First-principles data

Compound & Symmetry & System & Functional & Isomer shift against a source of ¹⁸⁹Ir (Os) [mm/s] \\
\hline
RuB2-type B2Os & - & Os-189 Moessbauer spectrometry & r2SCAN & 0.29 \\
tetragonal Os2Si2Tm & I4/mmm & Os-189 Moessbauer spectrometry & r2SCAN & 0.18 \\
Cs2OsBrCl5 & I4mm & 189Os Mössbauer spectrum & r2SCAN+rVV10 & 1.04 \\
monoclinic O6OsSr2Y & P2_1/c & Os-189 Moessbauer spectrometry & r2SCAN & -0.14 \\
Th2OsI2 & R-3m & 189Os Mössbauer spectrum & r2SCAN+rVV10 & -3.35 \\
Hg2OsCl8 & C2/m & 189Os Mössbauer spectrum & r2SCAN+rVV10 & 0.84 \\
orthorhombic O7OsSm3 & Cmcm & Os-189 Moessbauer spectrometry & r2SCAN & -0.10 \\